First-principles data

When a nitrogen–silicon divacancy in beta-trisilicon tetranitride is calculated with HSE06, the transition level ε(+2/+1) measured from the VBM is 0.38 eV, the transition level ε(+2/+1) measured down from the CBM is 5.40 eV, the transition level ε(+1/0) measured from the VBM is 0.99 eV, the transition level ε(+1/0) measured down from the CBM is 4.79 eV, the transition level ε(0/−1) measured from the VBM is 1.31 eV and the transition level ε(0/−1) measured down from the CBM is 4.46 eV.

When ZrAu4 [Pnma] is calculated with r²SCAN, the density of electronic states at εF is 0.36 per eV per atom.

We ran r²SCAN on the (11-22) surface plane of Sc2ReTc3 [P63/mmc] and found that its E_surf is 2.53 J m⁻².

We ran r²SCAN on Nd2Ni2In [P4/mbm] and found that its unscreened free-electron (Drude) plasma energy is 3.63 eV, its minimum unscreened plasma energy over polarizations is 3.29 eV, its lowest-energy plasmon is 12.86 eV, its Q_LSP (−ε′/ε″) at 633 nm is 0.14, its total solar absorptance of an opaque surface is 38 % and its visible transmittance T_vis at a film thickness of 10 nm is 22 %.

When Sr2ZnO3 [Pnma] (300 K) is calculated with r²SCAN, the median mean free path of heat-carrying phonons is 28 nm, the κ-weighted median phonon speed is 2.7 km/s and the median phonon lifetime (heat-carrying modes) is 9.0 ps.

When NaTcCl5 [C2/c] is calculated with r2SCAN+rVV10, the electron density-of-states effective mass is 5.5 m₀, the effective density of states in the conduction band at 300 K is 3.2e+20 per cm³, the energy offset of the next same-spin conduction band is 0.00 eV, the valence-band hole effective mass is 2.1 m₀, the density of states effective mass of holes is 2.2 m₀ and the valence band effective density of states Nv at 300 K is 8.4e+19 per cm³.

When Sn(NH2)2F2 [C2/m] is calculated with r2SCAN+rVV10, the stiffness matrix element C11 is 115 GPa, the stiffness matrix element C12 is 8.6 GPa, the stiffness matrix element C13 is 28.4 GPa, the stiffness matrix element C22 is 193 GPa, the stiffness matrix element C23 is 18.5 GPa and the stiffness matrix element C33 is 57.0 GPa.

When GaCr3S6 [P3m1] is calculated with PBEsol+DMFT at 600 K with a fixed double counting, the smaller of the magnetic-ion shares of the valence and conduction band edge states in DMFT, taken as 0 when no gap exists or a wide band sets it is 54 %.

We ran r²SCAN on IrAl8 [I4/mmm] (under an applied pressure of 20 GPa) and found that its atomic volume is 13.4 Å^3/atom.

We ran r²SCAN on lithium indium sulfide [Fd-3m] and found that its density is 4.11 g/cm³, its E_hull (compound itself excluded from the hull) is 39 meV atom⁻¹ and its E_coh is 3.57 eV/atom. In experiments on LiInS2 (Pna21), the density is 3.44 g/cm³ (single crystal, annealed, rose-coloured).

When a neutral Ca interstitial in CaPt3P [I4mm] (25-atom cell) is calculated with r2SCAN+SOC, the average DOS within approximately ±0.4 eV of the Fermi level is 0.354 states/eV per atom.

We ran r2SCAN with HSE06 band edges on interstitial Zr in NaRhZrO4 [Imma] (remark: further charges may be stable) and found that its no. of unpaired e⁻ (charge +4) is 0.00, its no. of unpaired e⁻ (charge +3) is 1 and its no. of unpaired e⁻ (charge +2) is 0.00.

We ran r2SCAN+rVV10 shifted to the HSE06 gap on Cs2PaI5Br [I4mm] and found that its ordinary index no at 589 nm (E ⊥ c) is 1.90 and its c-axis refractive index at 589 nm is 1.88.

When La2Pd2Te [P4/mbm] is calculated with r2SCAN+rVV10, the Re(ε) at 633 nm is 1.5 and the imaginary part of the dielectric function at 633 nm is 17.

When RbZnIBr2 [P21/m] is calculated with r2SCAN+rVV10, the electron density-of-states effective mass is 0.39 m₀, the effective density of states in the conduction band at 300 K is 6.2e+18 per cm³, the energy of the next conduction band above the lowest one is 0.21 eV, the valence-band hole effective mass is 3.4 m₀, the density of states effective mass of holes is 8.3 m₀ and the valence band effective density of states Nv at 300 K is 6e+20 per cm³.

We ran r²SCAN on Sr3Pd6Bi2Sb [P-3m1] (remark: metallic, and in good metals electrons carry most of the heat) and found that its B/G is 2.62, its longitudinal speed of sound is 2.95 km/s, its transverse speed of sound is 1.48 km/s, its Debye sound velocity vD is 1.66 km/s, its Debye temperature is 171 K and its amorphous limit of the lattice thermal conductivity is 0.39 W/mK.